HfGa2Al8 [Immm] was studied in r²SCAN, where its lightness (L*) equals 86, its a* value equals 0.00, its CIELAB yellow-blue coordinate b* equals 1 and its chroma C* equals 1.